r²SCAN+rVV10 with HSE06 band edges gives Nd on In's site in CuInGeSe4 [I-4] a zero phonon line (hole capture at charge -2) of 1.36 eV, a relaxation energy (hole capture at charge -2) of 0.38 eV, a mean phonon energy (hole capture at charge -2) of 14 meV, a lower bound on the Huang Rhys factor (hole capture at charge -2) of 26.2, a classical barrier to nonradiative capture (hole capture at charge -2) of 0.65 eV and an emission peak if radiative (hole capture at charge -2) of 0.99 eV. r²SCAN with HSE06 band edges predicts that IrGa/β-Ga2O3(010) (remark: this method failed its lab check) has an electron barrier of 0.35 eV and a hole barrier of 3.83 eV. r²SCAN+rVV10 predicts that Sr2Pt2Bi [C2/c] has an energy of formation of -0.88 eV per atom. r²SCAN+rVV10 gives Sr2Ca3As4 [P2_1/c] a rms displacement along one axis at 298 K (Sr) of 0.104 Å, a rms displacement along one axis at 298 K (Ca) of 0.102 Å and a rms displacement along one axis at 298 K (As) of 0.097 Å. r²SCAN+rVV10 predicts that Ag3TeSe2 [C2/m] has a plasma frequency of 2.46 eV, a rms Fermi velocity of 4.22 ×10⁵ m/s, a resistivity times mean free path of 37.1 ×10⁻¹⁶ Ω m², a lowest plasma frequency of 1.43 eV, a highest plasma frequency of 3.30 eV and a resistivity times mean free path along best axis of 23.2 ×10⁻¹⁶ Ω m². rigid-ion Morse (force field) predicts that a (100)-oriented Co2Ge3O8 surface [C2/m] (thickness t = 9.5 Å) has a surface energy of 0.86 J/m². r²SCAN+U shifted to the HSE06 gap gives NaMnGeF5 [C2/c] an onset of direct absorption at 1 per μm of 4.90 eV, a calculated onset above band gap of 0.01 eV, an onset of direct absorption at 10 per μm of 4.92 eV, a direct absorption at 589 nm of 0.00 per μm and an efficiency of an ideal solar cell 0.5 μm thick by direct absorption of 0.0 %. r²SCAN+rVV10 gives NaB3O5 [Pna21] a bulk modulus of 80 GPa. HSE06 + spin-orbit coupling gives conduction electrons in rhodium monosilicide [P2_1/c] a highest power factor over relaxation time (300 K) of 11 ×10¹⁰ W/(m K² s), a highest power factor over relaxation time (600 K) of 27 ×10¹⁰ W/(m K² s) and a highest power factor over relaxation time (900 K) of 41 ×10¹⁰ W/(m K² s). HSE06 gives Ni in an interstitial position (Ni(i)) in glassy O0.6667Hf0.1667Si0.1667 (mean of the individual site values) (remark: this method missed its lab check; a learned potential made the glass; only 1 of 6 sites gave a value) a vertical level above valence band (charge +2 to +3) of -0.74 eV and a vertical level below conduction band (charge +2 to +3) of 6.62 eV. r²SCAN+rVV10 with dielectric-dependent hybrid r²SCAN band edges gives cubic CuBr(110) covered by tetragonal CdSnP2(110) (remark: not checked against measurements) a valence offset (film less substrate) of 0.44 eV and a conduction offset (film less substrate) of -0.94 eV. r²SCAN with HSE06 band edges gives a N-on-W antisite defect (NW) in YWN3 [C2/c] an emission width at 300 K (electron capture at charge 0) of 0.52 eV. r2SCAN gives a (010)-oriented Pd8Ga2Te surface [Imma] a surface energy of 0.97 J/m². r²SCAN+rVV10 gives BaAsSe3 [Pna2_1] an electrons per atom (filled shells, Ba 5p) of 6.0, a band centre from the Fermi level (filled shells, Ba 5p) of -12.42 eV, an electrons per atom (filled shells, As 4s) of 1.7, a band centre from the Fermi level (filled shells, As 4s) of -11.40 eV, an electrons per atom (filled shells, As 4p) of 2.9 and an electrons per atom (filled shells, Se 4p) of 4.7. r²SCAN+rVV10 predicts that C17H17N3Zn [C2/c] has a mean electron mass of 6.60 electron masses. HSE06 predicts that GaSi3C3N [Pm] has a calculated least direct gap of 4.22 eV.